Calculated properties

| compound | space group | method | remark | bulk modulus divided by modulus of rigidity | longitudinal wave velocity [km/s] | transverse wave speed cT [km/s] | vm [km/s] | Debye characteristic temperature [K] | minimum phonon thermal conductivity [W m-1 K-1] |
|---|---|---|---|---|---|---|---|---|---|
| RuFeVSi | F-43m, No. 216 | r2SCAN meta-GGA | metallic, and in good metals electrons carry most of the heat | 2.57 | 6.53 | 3.31 | 3.71 | 480 | 1.4 |
| CuK2H2F8 | P21/c, No. 14 | r2SCAN meta-GGA | - | 1.67 | 3.48 | 2.01 | 2.23 | 280 | 0.74 |
| Au2LaBa | Pmn21, No. 31 | r2SCAN meta-GGA | metallic, and in good metals electrons carry most of the heat | 3.08 | 2.75 | 1.31 | 1.47 | 141 | 0.31 |
| PtTiSi | F-43m, No. 216 | r2SCAN meta-GGA | - | 2.32 | 5.64 | 2.95 | 3.30 | 383 | 0.98 |